Computed values

crystal & symmetry & case & theory & result & expt. \\
\hline
AgIn$_{2}$Mg$_{2}$Pt & No. 22 & - & PBE & mass per unit volume 7.73 g/cm3; energy relative to competing phases 65 meV atom⁻¹; atomization energy per atom 2.93 eV atom⁻¹; N(E$_{F}$) 0.38 per eV per atom & - \\
CeRh3C & Pm-3m & - & r2SCAN & mass per unit volume 10.32 g/cm3; atomization energy per atom 5.99 eV atom⁻¹ & - \\
BIr$_{3}$Rh & No. 156 & - & r2SCAN & mass per unit volume 18.10 g/cm3; energy relative to competing phases 72 meV atom⁻¹; atomization energy per atom 6.70 eV atom⁻¹; N(E$_{F}$) 0.71 per eV per atom & - \\
CsAuO & Cmcm & - & r2SCAN+rVV10 & mass per unit volume 6.58 g/cm3; energy relative to competing phases 56 meV atom⁻¹; atomization energy per atom 3.38 eV atom⁻¹ & CsAuO (tetragonal, KAgO type, I-4): density = 7.26 g/cm³ (directly measured density) \\
Ca3MgGe2 & Pn-3m & - & PBEsol & mass per unit volume 2.849 g/cm3; mean NN distance 3.016 angstrom; unit-cell parameter a 6.964 angstrom; average distance d$_{avg}$ from Mg to the 4 nearest atoms 3.016 angstrom; average distance d$_{avg}$ from Ca to the 4 nearest atoms 3.016 angstrom & - \\
C15 Ru$_{2}$Th & - & spin-restricted & r2SCAN+rVV10 & mass per unit volume 13.11 g/cm3; atomization energy per atom 6.88 eV atom⁻¹; N(E$_{F}$) 1.313 per eV per atom & - \\
LuNi$_{2}$Pb & No. 225 & - & r2SCAN & mass per unit volume 12.41 g/cm3; energy relative to competing phases 116 meV atom⁻¹; atomization energy per atom 4.34 eV atom⁻¹; N(E$_{F}$) 0.57 per eV per atom & - \\
CaCoO$_{3}$ & No. 63 & - & r2SCAN & mass per unit volume 4.94 g/cm3; energy relative to competing phases 44 meV atom⁻¹; atomization energy per atom 5.05 eV atom⁻¹; N(E$_{F}$) 0.26 per eV per atom & - \\
CoNi$_{2}$Ta$_{2}$ & No. 139 & - & r2SCAN & mass per unit volume 13.20 g/cm3; atomization energy per atom 6.25 eV atom⁻¹; N(E$_{F}$) 0.51 per eV per atom & - \\
rock-salt NSc & - & - & PBEsol & mass per unit volume 4.377 g/cm3; mean NN distance 2.236 angstrom; unit-cell parameter a 4.473 angstrom; mean distance between the nitrogen site and the 6 closest atoms 2.236 angstrom & density = 4.21 g/cm³ (cubic, theoretical (fully dense) density), a = 4.496 Å (NaCl type, 298 K) \\
LiPdH & Pmm2 & - & r2SCAN & mass per unit volume 6.39 g/cm3; N(E$_{F}$) 0.13 per eV per atom & - \\
F$_{11}$K$_{3}$Si$_{2}$ & No. 12 & - & r2SCAN+rVV10 & mass per unit volume 2.91 g/cm3; energy relative to competing phases 23 meV atom⁻¹; atomization energy per atom 4.82 eV atom⁻¹ & - \\
Al$_{2}$LaSb$_{2}$ & No. 164 & - & r2SCAN & mass per unit volume 5.329 g/cm3; mean NN distance 2.852 angstrom; unit-cell parameter a 4.854 angstrom; c lattice constant 6.665 angstrom; mean distance between the antimony site and the 4 closest atoms 2.788 angstrom & - \\
GeMnO$_{3}$ ilmenite & - & - & r2SCAN & mass per unit volume 5.60 g/cm3; energy relative to competing phases -11 meV atom⁻¹; atomization energy per atom 5.02 eV atom⁻¹ & GeMnO3 (orthopyroxene, Pbca): density = 4.777 g/cm³ (calculated from lattice constants, X-ray diffraction) \\
LiNiO2 & C2 & - & r2SCAN+U & mass per unit volume 4.92 g/cm3; energy relative to competing phases 16 meV atom⁻¹ & LiNiO2 (R-3m): density = 4.8 g/cm³ \\
Sr3Ga2As4 & C2/c & - & r2SCAN & mass per unit volume 4.78 g/cm3; energy relative to competing phases -6 meV atom⁻¹; atomization energy per atom 3.56 eV atom⁻¹ & density = 4.847 g/cm³ (single crystal, 200 K, calculated from X-ray cell) \\
Cs2NiSnCl6 & R-3m & - & r2SCAN+rVV10 & mass per unit volume 3.76 g/cm3; energy relative to competing phases 39 meV atom⁻¹; atomization energy per atom 3.45 eV atom⁻¹ & - \\
BC$_{2}$La$_{2}$ & No. 139 & - & PBE & mass per unit volume 5.98 g/cm3; energy relative to competing phases 2 meV atom⁻¹; atomization energy per atom 6.38 eV atom⁻¹; N(E$_{F}$) 0.30 per eV per atom & - \\
Ba2NiF6 & I4/mmm & - & r2SCAN+rVV10 & mass per unit volume 5.67 g/cm3; energy relative to competing phases -12 meV atom⁻¹; atomization energy per atom 5.24 eV atom⁻¹ & - \\
InO$_{3}$Sc & No. 161 & - & r2SCAN & mass per unit volume 5.64 g/cm3; energy relative to competing phases 48 meV atom⁻¹; atomization energy per atom 5.80 eV atom⁻¹ & - \\
HNSr$_{2}$ & No. 166 & - & r2SCAN & mass per unit volume 3.99 g/cm3; energy relative to competing phases -33 meV atom⁻¹; atomization energy per atom 3.44 eV atom⁻¹ & - \\
InIrS3 & R-3 & no spin & r2SCAN & mass per unit volume 6.93 g/cm3; atomization energy per atom 4.27 eV atom⁻¹ & - \\
CuF$_{9}$Li$_{7}$ & No. 8 & - & r2SCAN & mass per unit volume 3.10 g/cm3; energy relative to competing phases 61 meV atom⁻¹; atomization energy per atom 4.22 eV atom⁻¹ & - \\
Cu$_{3}$Se$_{2}$TaTe$_{2}$ & No. 35 & - & r2SCAN+rVV10 & mass per unit volume 6.81 g/cm3; energy relative to competing phases 2 meV atom⁻¹; atomization energy per atom 4.32 eV atom⁻¹ & - \\
spinel S$_{4}$Sc$_{2}$Zn & - & - & r2SCAN+rVV10 & mass per unit volume 3.30 g/cm3; energy relative to competing phases 2 meV atom⁻¹; atomization energy per atom 5.06 eV atom⁻¹ & - \\
FeMnO$_{6}$Sr$_{2}$ & No. 225 & - & r2SCAN & mass per unit volume 5.68 g/cm3; energy relative to competing phases 34 meV atom⁻¹; atomization energy per atom 5.27 eV atom⁻¹; N(E$_{F}$) 0.10 per eV per atom & - \\
B$_{12}$Ce$_{8}$Re$_{13}$ & No. 166 & - & r2SCAN & mass per unit volume 12.90 g/cm3; energy relative to competing phases -27 meV atom⁻¹; atomization energy per atom 6.61 eV atom⁻¹; N(E$_{F}$) 0.86 per eV per atom & - \\
LiMoN$_{2}$ & No. 160 & - & r2SCAN & mass per unit volume 5.65 g/cm3; atomization energy per atom 4.82 eV atom⁻¹; N(E$_{F}$) 0.59 per eV per atom & - \\
NaCoPt2O6 & R3 & - & r2SCAN & mass per unit volume 7.13 g/cm3; energy relative to competing phases 15 meV atom⁻¹; atomization energy per atom 4.44 eV atom⁻¹ & - \\
KMn$_{4}$O$_{8}$ & No. 12 & - & r2SCAN+U & mass per unit volume 3.40 g/cm3; energy relative to competing phases 30 meV atom⁻¹ & - \\
AgLuTe$_{2}$ & No. 113 & - & r2SCAN & mass per unit volume 7.79 g/cm3; energy relative to competing phases 6 meV atom⁻¹; atomization energy per atom 3.94 eV atom⁻¹ & AgLuTe2 (trigonal, CuScS2 type, P3m1): density = 8.06 g/cm³ (X-ray) \\
AgPS$_{4}$Tl$_{2}$ & No. 21 & - & rev-vdW-DF2 & mass per unit volume 5.95 g/cm3; energy relative to competing phases 23 meV atom⁻¹ & - \\